Computed values

r²SCAN predicts that In4NAs2Sb (space group No. 160) has a unit-cell parameter a of 4.192 angstrom, a lattice parameter c of 41.91 angstrom, a ρ of 5.818 g cm⁻³, an average distance from each atom to its closest neighbor of 2.488 angstrom, a shortest bond length from Sb to its first coordination sphere of 2.747 angstrom and a longest Sb–neighbour distance in the first coordination sphere of 2.837 angstrom.
r²SCAN gives Sb4S2SeTe3 (space group No. 44) a unit-cell parameter a of 4.213 angstrom, a cell length b of 5.995 angstrom, a lattice parameter c of 23.20 angstrom, a ρ of 5.740 g cm⁻³ and an average distance from each atom to its closest neighbor of 2.846 angstrom.
r²SCAN gives Se incorporated on the B sublattice in AlB2-type MnB2 (space group No. 191) (substituted fraction x = 1/16) a unit-cell parameter a of 3.074 angstrom, a lattice parameter c of 3.296 angstrom, an avg. dopant–NN distance (3 neighbors) of 2.011 angstrom and a ΔV_atom/V_atom of 14.08 %.
GGA-PBEsol predicts that Au6NiPd (space group No. 139) has a unit-cell parameter a of 4.029 angstrom, a lattice parameter c of 15.65 angstrom, a ρ of 17.60 g cm⁻³, an average distance from each atom to its closest neighbor of 2.756 angstrom and a shortest interatomic distance of 2.725 angstrom.
r²SCAN gives WTiSi2 (space group Pmn21) a unit-cell parameter a of 3.981 angstrom, a cell length b of 6.026 angstrom, a lattice parameter c of 4.814 angstrom, a ρ of 8.278 g cm⁻³, an average distance from each atom to its closest neighbor of 2.510 angstrom and a shortest interatomic distance of 2.499 angstrom.
GGA-PBEsol predicts that Heusler MnRu2Si (space group No. 225) has a unit-cell parameter a of 5.845 angstrom. Measurements on MnRu2Si (Fm-3m) find a = 5.887 Å (L21, 298 K).
r²SCAN gives Mo4W3Nb2 (space group No. 164) a unit-cell parameter a of 4.492 angstrom, a lattice parameter c of 8.329 angstrom, a ρ of 12.79 g cm⁻³ and an average distance from each atom to its closest neighbor of 2.735 angstrom.
r²SCAN gives In(OH)3 (space group R-3) a unit-cell parameter a of 11.311 angstrom and a lattice parameter c of 6.855 angstrom.